Simulation summary

Mg2PtGe2 (space group C2/m, no. 12)
functional: r²SCAN
energy above the convex hull: 27 meV atom⁻¹
cohesive energy of the solid: 3.85 eV atom⁻¹
D(EF): 0.27 per eV per atom
unrenormalised electronic heat capacity coefficient: 3.20 mJ/(mol K²)
D_calc: 7.10 g/cm³
ΔHf (incl. SOC): -0.471 eV atom⁻¹

CrRu2Ga (space group Fm-3m, no. 225), on the lattice of CrMn2Ga
functional: PBEsol+DMFT
electronic specific-heat coefficient γ: 24.464 mJ/(mol K²)

MnFe15 (space group Pm-3m, no. 221)
functional: r²SCAN
CV,m at 50 K: 48 J/(mol K)
CV,m at 100 K: 190 J/(mol K)
CV,m at 200 K: 323 J/(mol K)
CV,m at 298 K: 362 J/(mol K)
CV,m at 600 K: 389 J/(mol K)
CV,m at 1000 K: 395 J/(mol K)

Ca2PdAg6 (space group C2/m, no. 12)
functional: r²SCAN
energy above the convex hull: 89 meV atom⁻¹
cohesive energy of the solid: 3.03 eV atom⁻¹
D(EF): 0.33 per eV per atom
unrenormalised electronic heat capacity coefficient: 7.11 mJ/(mol K²)
D_calc: 7.65 g/cm³

TiRh2Pt5 (space group Pbam, no. 55)
functional: r²SCAN
energy above the convex hull: 27 meV atom⁻¹
cohesive energy of the solid: 5.97 eV atom⁻¹
D(EF): 0.90 per eV per atom
unrenormalised electronic heat capacity coefficient: 17.04 mJ/(mol K²)
D_calc: 17.24 g/cm³
ΔHf (incl. SOC): -0.464 eV atom⁻¹

Ba3FeWN5 (space group C2/m, no. 12)
functional: PET-OMat, harmonic, at constant volume, on a structure that the potential relaxed and DFT didn't
harmonic phonon heat capacity at 298 K calculated with a machine-learned potential: 207 J/(mol K)

Nd7Mn9O28 (space group Pm, no. 6)
functional: r2SCAN+U, quasi-harmonic to first order, at constant pressure, with the electrons' part, if any
heat capacity at constant pressure at 300 K (r2SCAN+U): 849 J/(mol K)

D022 niobium trialuminide (NbAl3), -1% biaxial strain in the (110) plane
functional: PBEsol+DMFT
electronic specific-heat coefficient γ: 1.600 mJ/(mol K²)

Ta2NbN3 (space group Ima2, no. 46)
functional: PBEsol+DMFT
electronic specific-heat coefficient γ: 1.344 mJ/(mol K²)

Fe3Al5 (space group P4/mmm, no. 123)
functional: PBEsol+DMFT
electronic specific-heat coefficient γ: 15.944 mJ/(mol K²)

TmZn3 (space group Pnma, no. 62)
functional: r²SCAN
energy above the convex hull: 0.0 meV atom⁻¹
D(EF): 0.39 per eV per atom
unrenormalised electronic heat capacity coefficient: 3.72 mJ/(mol K²)
D_calc: 8.72 g/cm³

TiCrSb (space group Pnma, no. 62)
functional: r²SCAN
energy above the convex hull: 115 meV atom⁻¹
cohesive energy of the solid: 3.83 eV atom⁻¹
D(EF): 0.28 per eV per atom
unrenormalised electronic heat capacity coefficient: 1.98 mJ/(mol K²)
D_calc: 6.71 g/cm³
ΔHf (incl. SOC): -0.261 eV atom⁻¹

lanthanum tantalum hafnium bismuth oxide glass (La0.5Ta0.19Hf0.17Bi0.14O1.775)
functional: r2SCAN+rVV10
remark: a learned potential made the glass
vibrational entropy at 300 K: 2.95 k_B per atom
ZPE: 57.2 meV atom⁻¹

Co3Ga (space group Pm-3m, no. 221)
functional: PBEsol+DMFT
electronic specific-heat coefficient γ: 47.88 mJ/(mol K²)

LaMnSbO6 (space group P312, no. 149)
functional: a learned potential, harmonic, on a structure that the potential relaxed and DFT didn't
edge ratio ν_high/ν_low of the lowest-lying vibrational band gap predicted by an ML potential (1 for a gapless spectrum): 1.03
ZPE (MLIP): 72.2 meV atom⁻¹
MLIP vibrational entropy S_vib at 298 K: 162.0 J/(mol K)

ZrCuGe2 (space group P4/nmm, no. 129)
functional: r²SCAN
energy above the convex hull: 0.0 meV atom⁻¹
cohesive energy of the solid: 4.84 eV atom⁻¹
D(EF): 0.40 per eV per atom
unrenormalised electronic heat capacity coefficient: 3.80 mJ/(mol K²)
D_calc: 7.55 g/cm³